Within r²SCAN + spin-orbit coupling, conduction-band electrons in half-Heusler NbRuSb (remark: The undoped crystal's own electrons and holes change the coefficient by 10 μV/K or more up to 10¹⁸ per cm³ at 600 K and up to 10¹⁹ at 900 K, and the second set's often at heavier doping and lower temperature too. Those values hang on the gap, and on giving electrons and holes the same relaxation time. HSE06 gives these bands a gap of 1.00 eV) is found to have a Seebeck coefficient at 600 K (doping 1e+18 per cm³) of -418 μV/K, a Seebeck coefficient at 600 K (doping 1e+19 per cm³) of -338 μV/K, a Seebeck coefficient at 600 K (doping 1e+20 per cm³) of -159 μV/K and a Seebeck coefficient at 600 K (doping 1e+21 per cm³) of -69 μV/K.

Within r²SCAN + spin-orbit coupling, conduction-band electrons in potassium thulium sulfide (KTmS₂) (space group R3̄m, #166) is found to have a Seebeck coefficient at 600 K (doping 1e+18 per cm³) of -628 μV/K, a Seebeck coefficient at 600 K (doping 1e+19 per cm³) of -430 μV/K, a Seebeck coefficient at 600 K (doping 1e+20 per cm³) of -238 μV/K and a Seebeck coefficient at 600 K (doping 1e+21 per cm³) of -85 μV/K.

Within r²SCAN + spin-orbit coupling, p-type carriers in cadmium selenide (CdSe) (space group R3m, #160) (remark: The undoped crystal's own electrons and holes change the coefficient by 10 μV/K or more up to 10¹⁸ per cm³ at 900 K, and the second set's often at heavier doping and lower temperature too. Those values hang on the gap, and on giving electrons and holes the same relaxation time. r2SCAN usually makes a gap too narrow. HSE06 gives these bands a gap of 1.44 eV) is found to have a Seebeck coefficient at 600 K (doping 1e+18 per cm³) of 609 μV/K, a Seebeck coefficient at 600 K (doping 1e+19 per cm³) of 412 μV/K, a Seebeck coefficient at 600 K (doping 1e+20 per cm³) of 221 μV/K and a Seebeck coefficient at 600 K (doping 1e+21 per cm³) of 83 μV/K.

Within r²SCAN + spin-orbit coupling, electrons in AuPO4 (space group C2/c) (remark: The electrons are so heavy that they may hop rather than move in bands, which the calculation assumes) is found to have a Seebeck coefficient at 600 K (doping 1e+18 per cm³) of -791 μV/K, a Seebeck coefficient at 600 K (doping 1e+19 per cm³) of -593 μV/K, a Seebeck coefficient at 600 K (doping 1e+20 per cm³) of -395 μV/K and a Seebeck coefficient at 600 K (doping 1e+21 per cm³) of -199 μV/K.

Conduction-band electrons in Ba1 O8 Pt1 S2 (space group C2/m, #12) was studied in HSE06 + spin-orbit coupling, where its Seebeck coefficient at 600 K (doping 1e+18 per cm³) equals -759 μV/K, its Seebeck coefficient at 600 K (doping 1e+19 per cm³) equals -561 μV/K, its Seebeck coefficient at 600 K (doping 1e+20 per cm³) equals -361 μV/K and its Seebeck coefficient at 600 K (doping 1e+21 per cm³) equals -154 μV/K.

Holes in RbC4N5 (space group P21/c) was studied in r²SCAN + spin-orbit coupling (remark: The holes are so heavy that they may hop rather than move in bands, which the calculation assumes), where its Seebeck coefficient at 600 K (doping 1e+18 per cm³) equals 782 μV/K, its Seebeck coefficient at 600 K (doping 1e+19 per cm³) equals 583 μV/K, its Seebeck coefficient at 600 K (doping 1e+20 per cm³) equals 384 μV/K and its Seebeck coefficient at 600 K (doping 1e+21 per cm³) equals 183 μV/K.

Within HSE06 + spin-orbit coupling, conduction-band electrons in double perovskite Cs₂NaBiCl₆ is found to have a Seebeck coefficient at 600 K (doping 1e+18 per cm³) of -681 μV/K, a Seebeck coefficient at 600 K (doping 1e+19 per cm³) of -484 μV/K, a Seebeck coefficient at 600 K (doping 1e+20 per cm³) of -290 μV/K and a Seebeck coefficient at 600 K (doping 1e+21 per cm³) of -113 μV/K.

Conduction-band electrons in strontium copper oxide (SrCu₂O₄) (space group I4₁/a, #88) was studied in r²SCAN + spin-orbit coupling (remark: The undoped crystal's own electrons and holes change the coefficient by 10 μV/K or more up to 10¹⁸ per cm³ at 600 K and up to 10¹⁹ at 900 K, and the second set's often at heavier doping and lower temperature too. Those values hang on the gap, and on giving electrons and holes the same relaxation time. r2SCAN usually makes a gap too narrow. HSE06 gives these bands a gap of 2.30 eV; The electrons are so heavy that they may hop rather than move in bands, which the calculation assumes), where its Seebeck coefficient at 600 K (doping 1e+18 per cm³) equals -759 μV/K, its Seebeck coefficient at 600 K (doping 1e+19 per cm³) equals -578 μV/K, its Seebeck coefficient at 600 K (doping 1e+20 per cm³) equals -380 μV/K and its Seebeck coefficient at 600 K (doping 1e+21 per cm³) equals -184 μV/K.

Within HSE06 + spin-orbit coupling, p-type carriers in Li-Ba-Sn compound Li₄Ba₃Sn₈ (space group C2/m, #12) is found to have a Seebeck coefficient at 600 K (doping 1e+18 per cm³) of -53 μV/K, a Seebeck coefficient at 600 K (doping 1e+19 per cm³) of -53 μV/K, a Seebeck coefficient at 600 K (doping 1e+20 per cm³) of -49 μV/K and a Seebeck coefficient at 600 K (doping 1e+21 per cm³) of 48 μV/K.

Within HSE06 + spin-orbit coupling, conduction-band electrons in magnesium zinc oxide (Mg₃ZnO₄) (space group Cmmm, #65) is found to have a Seebeck coefficient at 600 K (doping 1e+18 per cm³) of -439 μV/K, a Seebeck coefficient at 600 K (doping 1e+19 per cm³) of -246 μV/K and a Seebeck coefficient at 600 K (doping 1e+20 per cm³) of -89 μV/K.

Within r²SCAN + spin-orbit coupling, holes in SrWN3 (space group P1) (remark: The undoped crystal's own electrons and holes change the coefficient by 10 μV/K or more up to 10¹⁸ per cm³ at 900 K, and the second set's often at heavier doping and lower temperature too. Those values hang on the gap, and on giving electrons and holes the same relaxation time. r2SCAN usually makes a gap too narrow. HSE06 gives these bands a gap of 1.92 eV) is found to have a Seebeck coefficient at 600 K (doping 1e+18 per cm³) of 748 μV/K, a Seebeck coefficient at 600 K (doping 1e+19 per cm³) of 549 μV/K, a Seebeck coefficient at 600 K (doping 1e+20 per cm³) of 351 μV/K and a Seebeck coefficient at 600 K (doping 1e+21 per cm³) of 156 μV/K.

Within HSE06 + spin-orbit coupling, p-type carriers in Bi1 H1 O6 Se2 (space group Cc, #9) is found to have a Seebeck coefficient at 600 K (doping 1e+18 per cm³) of 776 μV/K, a Seebeck coefficient at 600 K (doping 1e+19 per cm³) of 578 μV/K, a Seebeck coefficient at 600 K (doping 1e+20 per cm³) of 380 μV/K and a Seebeck coefficient at 600 K (doping 1e+21 per cm³) of 183 μV/K.

Within r²SCAN + spin-orbit coupling, conduction-band electrons in scheelite-type PrAsO₄ is found to have a Seebeck coefficient at 600 K (doping 1e+18 per cm³) of -722 μV/K, a Seebeck coefficient at 600 K (doping 1e+19 per cm³) of -524 μV/K, a Seebeck coefficient at 600 K (doping 1e+20 per cm³) of -332 μV/K and a Seebeck coefficient at 600 K (doping 1e+21 per cm³) of -156 μV/K.

Within HSE06 + spin-orbit coupling, conduction-band electrons in CdCl2-type CdBr₂ (space group R3̄m, #166) is found to have a Seebeck coefficient at 600 K (doping 1e+18 per cm³) of -420 μV/K, a Seebeck coefficient at 600 K (doping 1e+19 per cm³) of -229 μV/K and a Seebeck coefficient at 600 K (doping 1e+20 per cm³) of -79 μV/K.

Within r²SCAN + spin-orbit coupling, p-type carriers in B4 Ba5 F2 O12 Zn2 (space group C2/c, #15) (remark: The holes are so heavy that they may hop rather than move in bands, which the calculation assumes) is found to have a Seebeck coefficient at 600 K (doping 1e+18 per cm³) of 785 μV/K, a Seebeck coefficient at 600 K (doping 1e+19 per cm³) of 587 μV/K, a Seebeck coefficient at 600 K (doping 1e+20 per cm³) of 389 μV/K and a Seebeck coefficient at 600 K (doping 1e+21 per cm³) of 197 μV/K.

Conduction-band electrons in magnesium hafnium titanium nitride (Mg₃Hf₂TiN₆) (space group C2/m, #12) was studied in HSE06 + spin-orbit coupling, where its Seebeck coefficient at 600 K (doping 1e+18 per cm³) equals -600 μV/K, its Seebeck coefficient at 600 K (doping 1e+19 per cm³) equals -403 μV/K, its Seebeck coefficient at 600 K (doping 1e+20 per cm³) equals -216 μV/K and its Seebeck coefficient at 600 K (doping 1e+21 per cm³) equals -71 μV/K.